r²SCAN+rVV10 predicts that Sc3SbTe3 in I4132 has a Sc root mean square displacement (1D RMSD) at 0 K of 0.049 Å, a Sb root mean square displacement (1D RMSD) at 0 K of 0.037 Å and a Te root mean square displacement (1D RMSD) at 0 K of 0.039 Å.

r²SCAN+rVV10 gives CuAlIBr3 in P1 an average QTAIM atomic volume of Cu of 16.1 Å3, an average QTAIM atomic volume of Al of 5.8 Å3, an average QTAIM atomic volume of I of 45.4 Å3 and an average QTAIM atomic volume of Br of 37.5 Å3.

r²SCAN+rVV10 predicts that LaBiS3 in P21/c has a distance to the convex hull of 86 meV/atom, a cohesive energy per atom of 4.62 eV per atom, a calculated density of 5.68 g/cm3 and a formation enthalpy with spin-orbit coupling of -1.357 eV per atom.

r2SCAN gives YZr<sub>2</sub>Al in #63 a 4d orbital population per Y atom (occupied states) of 1.9, a normalized first moment of the occupied Y 4d projected density of states about E<sub>F</sub> of -1.19 eV, a 4d orbital population per Zr atom (occupied states) of 3.1, a normalized first moment of the occupied Zr 4d projected density of states about E<sub>F</sub> of -1.21 eV, a 3p orbital population per Al atom (occupied states) of 2.5 and a normalized first moment of the occupied Al 3p projected density of states about E<sub>F</sub> of -1.37 eV.

PBEsol gives LiAuP<sub>2</sub> in #12 an incompressibility of 46 GPa.

r²SCAN with HSE06 band edges predicts that a native oxygen interstitial (O<sub>i</sub>) in BaSr<sub>2</sub>O<sub>3</sub> in #164 (remark: further charges may be stable) has a charge-state transition level (0/−2) referenced to the VBM of 2.66 eV and a charge-state transition level (0/−2) under the CBM of 1.49 eV.

r2SCAN predicts that ZrCo4B4 in P42/n has an ω<sub>p</sub> of 1.36 eV, an RMS Fermi velocity of 1.81 ×10⁵ m/s, a figure of merit ρ<sub>0λ</sub> of 54.5 ×10⁻¹⁶ Ω m², a ħω_p,min of 1.13 eV, a ħω_p (max) of 1.47 eV and a ρλ product along the best axis of 49.8 ×10⁻¹⁶ Ω m².

r2SCAN predicts that MnP-type NiSi in #62 has an intrinsic resistivity at 300 K of 9.3 uOhm cm. As measured, it has a resistivity of 20.2 μΩ cm (293 K).